Simulation summary

Co2GaBiO6 [R3] / PBEsol (remark: not the ground state) / enthalpy of formation -1.19 eV/atom
hexagonal Zr7TaN8 [P-6m2] / r2SCAN / enthalpy of formation -1.83 eV/atom
tetragonal TiAl2Si [I-4m2] / PBEsol+SOC / enthalpy of formation -0.46 eV/atom
Cs3NpO2Cl4 [C2/c] / r²SCAN+rVV10 / enthalpy of formation -2.60 eV/atom; vs lab value: Cs3NpO2Cl4 (phase not stated): formation enthalpy -2449.1 kJ/mol (298.15 K)
tetragonal ZrCo2P2 [I4/mmm] / BLYP / enthalpy of formation -0.72 eV/atom
Ge9Si7 [P3m1] / PBEsol / enthalpy of formation 0.02 eV/atom
orthorhombic Tl2Cu2SiTe4 [Fmm2], treated as non-magnetic / r²SCAN+rVV10 / enthalpy of formation -0.19 eV/atom
rhombohedral LiAu2BiCl6 [R-3] / LDA (remark: doubtful: it includes the strain energy of another functional's geometry) / enthalpy of formation -0.84 eV/atom
monoclinic Li5AgS4 [C2/m] / PBEsol / enthalpy of formation -0.92 eV/atom
monoclinic Y4MnIn [C2/m] / r2SCAN / enthalpy of formation -0.21 eV/atom
AgBi8Cu7O8S8 [Pm], no spin / r²SCAN+rVV10 / enthalpy of formation -0.80 eV/atom
PdAu [Imma] / vdW-DF-C09 (remark: doubtful: it includes the strain energy of another functional's geometry) / enthalpy of formation -0.04 eV/atom
C15 LaCo2 [Fd-3m] / r2SCAN / enthalpy of formation 0.08 eV/atom
PbGe4S2Te3 [Cm] / PBEsol / enthalpy of formation -0.20 eV/atom
monoclinic Co3NbO8 [Cc] / r²SCAN+U / enthalpy of formation -1.47 eV/atom
Sr3ZnGa3 [C2/m] / r2SCAN / enthalpy of formation -0.44 eV/atom
V3CrRh20 [Fmm2] / SevenNet-0 (machine-learned potential) / enthalpy of formation -0.19 eV/atom
NaCl-type BaTe / r²SCANh / enthalpy of formation -2.19 eV/atom; vs lab value: formation enthalpy -269.6 kJ/mol
monoclinic NbW2S5Cl [Pm] / HSE06+D3 / enthalpy of formation -1.06 eV/atom
monoclinic Ba3Mn2TaO9 [C2/m] / r²SCAN+U / enthalpy of formation -2.86 eV/atom
chalcopyrite AgInSe2 [I-42d] / r²SCAN+rVV10 / enthalpy of formation -0.50 eV/atom; vs lab value: formation enthalpy -241.8 kJ/mol
cubic Ba4CeV3O12 [Im-3m] / r²SCAN+U / enthalpy of formation -2.99 eV/atom
trigonal SrMg2H6 [P-31m] / HSE06 / enthalpy of formation -0.34 eV/atom
TiNb2V [F-43m] / MACE-MPA-0 (machine-learned potential) / enthalpy of formation 0.06 eV/atom